Ba2GeSe4 (P21/m) by r²SCAN+rVV10 → DOS effective mass m_d* of the conduction band 0.58 m0, 300 K effective density of conduction-band states N_C 1.1e+19 per cm³, energy offset of the second conduction band from the first 0.44 eV, m_h* 0.57 m0, m*_DOS,h 1.4 m0, effective density of states in the valence band at 300 K 4e+19 per cm³
HfAu₂ (P6/mmm, hexagonal), using the HfCu₂ cell parameters by PET-OMat-S (machine-learned potential) → lowest q = 0 optical phonon frequency ν_opt (minus sign if imaginary) 35.69 cm⁻¹
Mg3BN3 (P63cm) by DFT (r2SCAN) → total magnetic moment per atom 0.0 μ_B/atom
KSrPO₄ (Pnma, orthorhombic) by DFT (r2SCAN) → theoretical bandgap energy 6.1 eV
CaZnSn (P63mc) by DFT (r2SCAN) → ε_1 at 633 nm 37, imaginary part of the dielectric function at 633 nm 30
Hf₃S₄Te₂ (C2/m, monoclinic), +1% biaxial strain parallel to (100) by HSE06+D3(BJ) → theoretical bandgap energy 0.0 eV
Sr3Ce2HfN6 (C2/m) by DFT (r2SCAN) → formation energy from the elements -1.5 eV atom⁻¹
BaSn₂ (P3̄m1, trigonal) by HSE06+D3 → total magnetic moment per atom 0.0 μ_B/atom
YPdIn₅ (P4/mmm, tetragonal) by DFT (r2SCAN) → theoretical bandgap energy 0.0 eV
Y₀.₆₂₅Bi₀.₃₇₅VO₄ (I4₁/amd, tetragonal), random-alloy phase by hybrid DFT (HSE06) → theoretical bandgap energy 4.2 eV
La₂ZnO₄ (C2/m, monoclinic), n-type conduction by HSE06 + SOC → Seebeck coefficient (1e+18 cm⁻³ doping, 600 K) -504 μV K⁻¹, Seebeck coefficient (1e+19 cm⁻³ doping, 600 K) -308 μV K⁻¹, Seebeck coefficient (1e+20 cm⁻³ doping, 600 K) -132 μV K⁻¹
WNiP₂ (P6₃/mmc, hexagonal), n-type conduction by r²SCAN + SOC (remark: The undoped crystal's own electrons and holes change the coefficient by 10 μV/K or more up to 10²¹ per cm³ at 300 K, up to 10²¹ at 600 K and up to 10²¹ at 900 K, and the second set's often at heavier doping and lower temperature too. Those values hang on the overlap, and on giving electrons and holes the same relaxation time. r2SCAN can close a real gap. HSE06 gives these bands no gap) → peak relaxation-time-normalized power factor at 900 K 2.7 ×10¹⁰ W/(m K² s)
Zr₂Nb₂Au (I4/mmm, tetragonal) by DFT (r2SCAN) → interband imaginary permittivity ε″ at 0.5 eV 99, interband imaginary permittivity ε″ at 0.75 eV 75, interband imaginary permittivity ε″ at 1 eV 45, interband imaginary permittivity ε″ at 1.25 eV 27, interband imaginary permittivity ε″ at 1.5 eV 31, interband imaginary permittivity ε″ at 2 eV 26
AuMg₂GaO₄ (I4̄2m, tetragonal) by MACE-MPA-0 (machine-learned potential) → lowest q = 0 optical phonon frequency ν_opt (minus sign if imaginary) -56.42 cm⁻¹
Ba₃Sc₂H₂O₅ (I4/mmm, tetragonal), at 600 kelvin by DFT (r2SCAN) → median phonon group velocity (heat-carrying modes, κ_max direction) 2.6 km s⁻¹, median lifetime of phonons carrying heat along the best-conducting direction 7.7 ps
Dy₂VO₅ (P2₁/c, monoclinic) by r²SCAN+U and HSE06 → strongest IR peak position 702 cm⁻¹, intensity of the strongest IR band 1548 km/mol, total IR intensity 7962 km/mol, maximum polar-mode LO frequency ω_LO 862 cm⁻¹
Sr₂PO₃N(001) surface (Pnma, orthorhombic), top layer Sr, then 2 O, from the bulk band edges by DFT (r2SCAN) → E_vac − E_CBM -1.1 eV
MgAu₂Ga(101̄0) surface (P6₃/mmc, hexagonal), top layer half a layer of Ga, then MgAu₂ by DFT (r2SCAN) → outward shift δz of outer Ga atoms with respect to mid-slab 0.06 Å
Cs₄K₂BiP (P6̄m2, hexagonal) by hybrid DFT (HSE06) → theoretical bandgap energy 0.6 eV
ThCu2Sn2 (P4/nmm) by DFT (r2SCAN) → mean atoms-in-molecules (AIM) charge on Th 1.72 e, mean atoms-in-molecules (AIM) charge on Cu -0.46 e, mean atoms-in-molecules (AIM) charge on Sn -0.40 e
Y₂ThCo (Pnma, orthorhombic) by DFT (r2SCAN) (remark: the magnetic order is undecided) → maximum magnetic moment on an individual atom 0.09 μB, saturation magnetization 0.09 T, Fermi-level spin polarization magnitude 26 %, energy change from FM to the most stable non-FM ordering 4 meV per magnetic atom
ScRuGe₂ (Pbam, orthorhombic) by DFT (r2SCAN) → mean Bader basin volume V_Bader of Sc 10.9 Å3, mean Bader basin volume V_Bader of Ru 18.0 Å3, mean Bader basin volume V_Bader of Ge 18.2 Å3
RhZn₁₃(100) surface (C2/m, monoclinic), top layer Zn, then 2 Zn by DFT (r2SCAN) → specific surface energy 1.1 J/m^2
B3 BeTe by r²SCAN+rVV10 → average volume per atom 22 A^3/atom